LuV0.75Rh0.25O3 (Pnma), random alloy
functional: r²SCAN+U
mixing energy: 0.2 meV/atom
interaction parameter: 0.005 eV per shared site
net spin moment: 0.30 μB/atom
density: 8.69 g/cm³
volume above Vegard's law: 0.0 %

CdNi4Y (F-43m)
functional: r2SCAN meta-GGA
states at the Fermi level: 0.49 per eV per atom

CsYZnSe3 (Cmcm)
functional: r²SCAN+rVV10 shifted to the HSE06 gap
refractive index at long wavelengths: 2.29
electronic permittivity: 5.22
refractive index at 589 nm: 2.41
birefringence at long wavelengths: 0.114
birefringence at 589 nm: 0.146
Abbe number: 13

GaPd12Sb3 (P4/mmm)
functional: r2SCAN meta-GGA
states at the Fermi level per eV per atom of its element (Pd 4d): 0.34
states at the Fermi level per eV per atom of its element (Ga 4s): 0.040
states at the Fermi level per eV per atom of its element (Ga 4p): 0.17
states at the Fermi level per eV per atom of its element (Sb 5s): 0.045
states at the Fermi level per eV per atom of its element (Sb 5p): 0.67

Cu2HgSeSnTe3 (Cm), temperature: 300
functional: Boltzmann equation in the hybrid HSE06
mean width of the phonons, as a share of their frequency, at 300 K by the Boltzmann equation in HSE06: 3.23 %
share of the lattice thermal conductivity that is tunnelling between modes at 300 K by the Boltzmann equation in HSE06: 3.42 %

Ca2MoO5 (C2)
functional: r2SCAN meta-GGA
remark: signs depend on the cell's orientation
electrons' part of the Pockels coefficient (r61): 0.56 pm/V
electrons' part of the Pockels coefficient (r32): 0.52 pm/V
electrons' part of the Pockels coefficient (r43): 0.57 pm/V
electrons' part of the Pockels coefficient (r22): -1.56 pm/V
electrons' part of the Pockels coefficient (r12): 0.50 pm/V
electrons' part of the Pockels coefficient (r52): -0.05 pm/V

RuY3Zn2 (P4/mmm)
functional: rev-vdW-DF2
bulk modulus: 76 GPa

O4TaTi (P21/c), neutral vacant Ti site (Va_{Ti}), 36-atom cell
functional: HISS
remark: doubtful: the run may have ended in a false, metastable or unconverged electronic or spin state
largest spin moment on one atom: 0.721 μB

GaO6RhZn3 (R3m)
functional: r2SCAN meta-GGA
static dielectric constant: 10.0

EuGd2BeO5 (P21/c)
functional: r2SCAN meta-GGA
electrons per atom (filled shells, Gd 4f): 7.1
band centre from the valence band top (filled shells, Gd 4f): -5.76 eV
electrons per atom (filled shells, O 2p): 4.9
band centre from the valence band top (filled shells, O 2p): -5.47 eV

tin monosulfide (SnS) (P213)
functional: HSE06 hybrid DFT
calculated band gap: 1.35 eV
observed: SnS (orthorhombic, Pnma): band gap = 1.08 eV (single crystal, 300 K, indirect, optical absorption)

Rb6SeBr2Cl2 (C2/m)
functional: r²SCAN+rVV10
hole mass (at 17° from c): 32 m_e

Ga3Ge3LuO14Si (C2/m)
functional: r2SCAN meta-GGA
electron effective mass: 0.28 electron masses

AsC2V4Zn (P-6m2), +1.5% uniaxial strain along [11-20]
functional: DFT (PBEsol)
calculated band gap: 0.00 eV

CaPt2Zn4 (P42/mnm)
functional: r2SCAN meta-GGA
formation energy: -0.65 eV per atom

CrFe4Rh5 (P4/mmm)
functional: r2SCAN meta-GGA
site moments (Cr): 2.88 μB